Within DFT-HSE06, the As2 Eu3 S8(0001) surface (space group #167) (top layer As, then 3 S, from the bulk band edges) is found to have a surface ionization potential (IP) of 5.92 eV. Within r²SCAN+rVV10, the α-Li<sub>3</sub>BO<sub>3</sub>(100) surface is found to have a surface ionization potential (IP) of 5.21 eV. Within DFT-HSE06, the (10-11) surface of Ca3Cu2Zn2P4 (space group P-3m1) (ending in Ca (out of CaP) over Cu, P (out of CaP) and P, from the bulk band edges) is found to have a surface ionization potential (IP) of 2.33 eV. Within DFT-PBEsol, the Po3 Ra1(100) surface (space group #127) (film thickness 4.1 Å) is found to have a surface ionization potential (IP) of 4.15 eV. Within r²SCAN+rVV10, the Sb1 Se3 Si1(001) surface (space group #14) is found to have a surface ionization potential (IP) of 5.61 eV. Within DFT-r2SCAN, the Mg1 S5 Zn4(120) surface (space group #82) is found to have a surface ionization potential (IP) of 6.40 eV. the Cd1 Cl4 Na2(111) surface (space group #55) (top layer Cl, then Cl and Na, from the bulk band edges) was studied in DFT-r2SCAN, where its surface ionization potential (IP) equals 7.41 eV. the Hf1 Mg3 N6 Ti2(010) surface (space group #12) (film thickness 4.6 Å) was studied in DFT-r2SCAN, where its surface ionization potential (IP) equals 4.16 eV. the C<sub>20</sub>H<sub>26</sub>MnN<sub>4</sub>O<sub>12</sub>S<sub>2</sub>(011) surface (space group #2) (top layer H, then H<sub>2</sub>O and 2 O, from the bulk band edges) was studied in DFT-HSE06, where its surface ionization potential (IP) equals 6.14 eV. Within DFT-r2SCAN, the Ba1 H4 Mg1(110) surface (space group #63) (film thickness 11.8 Å) is found to have a surface ionization potential (IP) of 3.49 eV. the Ba6 S1 Se3 Te2(100) surface (space group #12) (top layer Ba<sub>2</sub>TeSe, then Ba<sub>2</sub>SeS, from the bulk band edges) was studied in DFT-HSE06, where its surface ionization potential (IP) equals 4.95 eV. the Al1 Cs3 Te3(010) surface (space group #14) (top layer Cs, then Te, from the bulk band edges) was studied in DFT-HSE06, where its surface ionization potential (IP) equals 4.37 eV. the F12 Sb2 Zn1(011) surface (space group #2) (top layer F, then F and F, from the bulk band edges) was studied in DFT-HSE06, where its surface ionization potential (IP) equals 12.51 eV. An atomically thin sheet of O1 Tl2 was studied in WC, where its ionization potential (IP) equals 4.87 eV. the Cd1 Se4 Zn3(100) surface (space group #215) (top layer a half layer of Zn, then 2 Se, from the bulk band edges) was studied in DFT-r2SCAN, where its surface ionization potential (IP) equals 5.67 eV. the S1 Se3 Zn4(110) surface (space group #215) (top layer Zn<sub>2</sub>SeS, then Zn<sub>2</sub>Se<sub>2</sub>, from the bulk band edges) was studied in DFT-r2SCAN, where its surface ionization potential (IP) equals 5.98 eV. Within DFT-r2SCAN, the K1 Na1 Nb1 O5 Pr1(001) surface (space group #129) (top layer a half layer of K, then O, from the bulk band edges) (remark: 4f levels left out) is found to have a surface ionization potential (IP) of 4.38 eV. the Li1 O6 Sb1 Sr3(01-12) surface (space group #167) (top layer a half layer of LiSr, then O, from the bulk band edges) was studied in DFT-HSE06, where its surface ionization potential (IP) equals 4.36 eV. An atomically thin sheet of Bi1 H1 O6 Se2 (space group #36) (2 monolayers) was studied in HLE16 (remark: doubtful), where its surface ionization potential (IP) equals 7.50 eV. The (110) surface of BaSrCa2S4 (space group Imma) (ending in BaSrCa2S4 over BaSrCa2S4, from the bulk band edges) was studied in DFT-HSE06, where its surface ionization potential (IP) equals 5.08 eV. the Gd1 Na1 O2(100) surface (space group #141) (top layer Gd1 Na1 O2, then Gd1 Na1 O2, from the bulk band edges) was studied in DFT-r2SCAN, where its surface ionization potential (IP) equals 4.55 eV. the Ca3 O1 Si1(011) surface (space group #74) (top layer a half layer of O, then 2 Ca, from the bulk band edges) was studied in DFT-r2SCAN, where its surface ionization potential (IP) equals 3.15 eV. the S1 Se3 Sn4(10-1) surface (space group #6) (top layer Sn, then Sn and Se, from the bulk band edges) was studied in DFT-HSE06, where its surface ionization potential (IP) equals 4.69 eV. Within DFT-r2SCAN, the (001) surface of BaMg2O3 (space group Immm) (ending in BaO over Mg, from the bulk band edges) is found to have a surface ionization potential (IP) of 3.38 eV. The (210) surface of KH (space group Fm-3m) (ending in KH over KH, from the bulk band edges) was studied in DFT-HSE06, where its surface ionization potential (IP) equals 4.57 eV. Within r²SCAN+U, the Gd4 Mo4 O11(010) surface (space group #55) (top layer Gd, then Gd and 4 O, from the bulk band edges) is found to have a surface ionization potential (IP) of 2.01 eV. The (110) surface of Ga3AlP4 (space group I-42m) (ending in GaAlP2 over Ga2P2, from the bulk band edges) was studied in DFT-r2SCAN, where its surface ionization potential (IP) equals 5.60 eV. Within r²SCAN+rVV10, the Mo2 Se6 W1(0001) surface (space group #187) (top layer Se, then Mo, Se and Se, from the bulk band edges) is found to have a surface ionization potential (IP) of 5.17 eV. The (001) surface of BaMoO4 (space group C2/m) (ending in O (out of BaO3) over O, from the bulk band edges) was studied in DFT-HSE06, where its surface ionization potential (IP) equals 8.61 eV. Within DFT-r2SCAN, the Mg1 O8 Zn7(001) surface (space group #8) (top layer Zn<sub>2</sub>O<sub>2</sub>, then MgZnO<sub>2</sub>, from the bulk band edges) is found to have a surface ionization potential (IP) of 6.32 eV. Within DFT-HSE06, the (001) surface of Cs3InP2 (space group P-1) (ending in Cs over Cs and P, from the bulk band edges) is found to have a surface ionization potential (IP) of 2.11 eV. The (010) surface of Cd2ZnSeTe2 (space group Cmc21) (3.8 Å film) was studied in DFT-HSE06, where its surface ionization potential (IP) equals 5.96 eV.